tetragonal Ga3Au4AgLa2 (#115) by r2SCAN → wavelength (dip in reflectance) 420 nm, reflectance (dip in reflectance) 39 %
tetragonal CuZr2 by r2SCAN → wavelength (dip in reflectance) 610 nm, reflectance (dip in reflectance) 54 %
hexagonal Tc2La2Cl (#194) by r2SCAN+rVV10 → wavelength (dip in reflectance) 480 nm, reflectance (dip in reflectance) 38 %
tetragonal AlCu4Sr2Ge3 (#115) by r2SCAN → wavelength (dip in reflectance) 440 nm, reflectance (dip in reflectance) 32 %
tetragonal RuCoCaAs2 (#119) by r2SCAN → wavelength (dip in reflectance) 720 nm, reflectance (dip in reflectance) 50 %
Y3ScMg12 (P4/mmm) by r2SCAN → wavelength (dip in reflectance) 490 nm, reflectance (dip in reflectance) 46 %
tetragonal Sn3Pt4ScLa2 (#115) by r2SCAN → wavelength (dip in reflectance) 430 nm, reflectance (dip in reflectance) 37 %
tetragonal PdIrSc2 (#123) by r2SCAN → wavelength (dip in reflectance) 400 nm, reflectance (dip in reflectance) 28 %
Na5Mg2Tl4 (P2/m) by r2SCAN → wavelength (dip in reflectance) 520 nm, reflectance (dip in reflectance) 54 %
tetragonal In2Zr4N (#141) by r2SCAN → wavelength (dip in reflectance) 450 nm, reflectance (dip in reflectance) 49 %
orthorhombic In5Rh6Nb (#65) by r2SCAN → wavelength (dip in reflectance) 740 nm, reflectance (dip in reflectance) 51 %
cubic Ir2Sr2O7 (#227) by r2SCAN → wavelength (dip in reflectance) 610 nm, reflectance (dip in reflectance) 4 %
LaAgZnGe2 (I-4m2) by r2SCAN → wavelength (dip in reflectance) 610 nm, reflectance (dip in reflectance) 48 %
cubic Ir2Zr4N (#227) by r2SCAN → wavelength (dip in reflectance) 430 nm, reflectance (dip in reflectance) 43 %
tetragonal AlFeV2 (#139) by r2SCAN → wavelength (dip in reflectance) 580 nm, reflectance (dip in reflectance) 51 %
trigonal PdRh2 (#164) by r2SCAN → wavelength (dip in reflectance) 420 nm, reflectance (dip in reflectance) 74 %
cubic GaZnCu (#216) by r2SCAN → wavelength (dip in reflectance) 460 nm, reflectance (dip in reflectance) 58 %
tetragonal AlRu4Zr5 (#123) by r2SCAN → wavelength (dip in reflectance) 460 nm, reflectance (dip in reflectance) 50 %
orthorhombic Fe3Cr (#71) by r2SCAN → wavelength (dip in reflectance) 520 nm, reflectance (dip in reflectance) 54 %
orthorhombic SnZnAgZr (#47) by r2SCAN → wavelength (dip in reflectance) 670 nm, reflectance (dip in reflectance) 47 %
hexagonal Ga3Rh2Sr (#191) by r2SCAN → wavelength (dip in reflectance) 620 nm, reflectance (dip in reflectance) 38 %
trigonal Gd2SbI2 (#164) by r2SCAN+rVV10 → wavelength (dip in reflectance) 500 nm, reflectance (dip in reflectance) 16 %
monoclinic YLa5Se6 (#12) by r2SCAN+rVV10 → wavelength (dip in reflectance) 400 nm, reflectance (dip in reflectance) 7 %
Au2GeBi (R-3m) by r2SCAN → wavelength (dip in reflectance) 540 nm, reflectance (dip in reflectance) 74 %
tetragonal Rh4CaSr2As3 (#115) by r2SCAN → wavelength (dip in reflectance) 420 nm, reflectance (dip in reflectance) 40 %
tetragonal FeMoBaP2 (#119) by r2SCAN → wavelength (dip in reflectance) 610 nm, reflectance (dip in reflectance) 39 %
tetragonal Cu2HfMg (#123) by r2SCAN → wavelength (dip in reflectance) 400 nm, reflectance (dip in reflectance) 35 %
rhombohedral GaCuNiCa (#160) by r2SCAN → wavelength (dip in reflectance) 480 nm, reflectance (dip in reflectance) 45 %
rhombohedral IrAg3Br8 (#166) by r2SCAN+rVV10 → wavelength (dip in reflectance) 620 nm, reflectance (dip in reflectance) 10 %
rhombohedral In4YSrO8 (#160) by r2SCAN → wavelength (dip in reflectance) 560 nm, reflectance (dip in reflectance) 4 %
MnNiZn2 (Fm-3m) by r2SCAN → wavelength (dip in reflectance) 480 nm, reflectance (dip in reflectance) 41 %
orthorhombic Cu6YLa5 (#71) by r2SCAN → wavelength (dip in reflectance) 560 nm, reflectance (dip in reflectance) 46 %